Calculated properties

DFT (r2SCAN) predicts that intermetallic Ca₃Au₄Zn₂ (C2/m) has a reflectance at a wavelength of 450 nm of 60 %, a reflectance at a wavelength of 550 nm of 59 %, a reflectance at a wavelength of 633 nm of 59 % and a reflectance at a wavelength of 650 nm of 59 %.

DFT (r2SCAN) gives the zirconium gold oxide Zr₂AuO (Cmcm) a reflectance at a wavelength of 450 nm of 48 %, a reflectance at a wavelength of 550 nm of 56 %, a reflectance at a wavelength of 633 nm of 57 % and a reflectance at a wavelength of 650 nm of 58 %.

DFT (r2SCAN) gives the vanadium indium germanide V₆InGe (Pm3̄) a reflectance at a wavelength of 450 nm of 55 %, a reflectance at a wavelength of 550 nm of 57 %, a reflectance at a wavelength of 633 nm of 55 % and a reflectance at a wavelength of 650 nm of 55 %.

DFT (r2SCAN) predicts that intermetallic VRuRh₆ (P4/mmm) has a reflectance at a wavelength of 450 nm of 76 %, a reflectance at a wavelength of 550 nm of 77 %, a reflectance at a wavelength of 633 nm of 76 % and a reflectance at a wavelength of 650 nm of 76 %.

DFT (r2SCAN) predicts that the niobium nickel germanide NbNiGe (Pnma) has a reflectance at a wavelength of 450 nm of 50 %, a reflectance at a wavelength of 550 nm of 53 %, a reflectance at a wavelength of 633 nm of 51 % and a reflectance at a wavelength of 650 nm of 52 %.

DFT (r2SCAN) gives La2Mg3Ni2In (Cm) a reflectance at a wavelength of 450 nm of 58 %, a reflectance at a wavelength of 550 nm of 59 %, a reflectance at a wavelength of 633 nm of 58 % and a reflectance at a wavelength of 650 nm of 58 %.

DFT (r2SCAN) predicts that Ca4PdSn8 (Pmm2) has a reflectance at a wavelength of 450 nm of 52 %, a reflectance at a wavelength of 550 nm of 61 %, a reflectance at a wavelength of 633 nm of 69 % and a reflectance at a wavelength of 650 nm of 71 %.

r²SCAN+rVV10 gives WO2I2 (P4/mmm) a reflectance at a wavelength of 450 nm of 34 %, a reflectance at a wavelength of 550 nm of 48 %, a reflectance at a wavelength of 633 nm of 53 % and a reflectance at a wavelength of 650 nm of 53 %.

DFT (r2SCAN) gives the iron zinc indium nitride Fe₆ZnInN₂ (R3̄m) a reflectance at a wavelength of 450 nm of 43 %, a reflectance at a wavelength of 550 nm of 45 %, a reflectance at a wavelength of 633 nm of 43 % and a reflectance at a wavelength of 650 nm of 45 %.

DFT (r2SCAN) gives LaZrRh2 (P4/mmm) a reflectance at a wavelength of 450 nm of 41 %, a reflectance at a wavelength of 550 nm of 51 %, a reflectance at a wavelength of 633 nm of 55 % and a reflectance at a wavelength of 650 nm of 56 %.

DFT (r2SCAN) predicts that monoclinic CoSb2 (P21/c) has a reflectance at a wavelength of 450 nm of 58 %, a reflectance at a wavelength of 550 nm of 55 %, a reflectance at a wavelength of 633 nm of 54 % and a reflectance at a wavelength of 650 nm of 54 %.

DFT (r2SCAN) predicts that intermetallic ThMgHg (P6̄2m) has a reflectance at a wavelength of 450 nm of 60 %, a reflectance at a wavelength of 550 nm of 65 %, a reflectance at a wavelength of 633 nm of 70 % and a reflectance at a wavelength of 650 nm of 70 %.